DFT results

When ReAl3 [Immm] is calculated with DFT-r2SCAN, the calculated density is 7.64 g/cm^3, the ΔE vs. competing phases is 162 meV per atom, the cohesive energy is 4.79 eV per atom and the total DOS at the Fermi energy is 0.39 per eV per atom.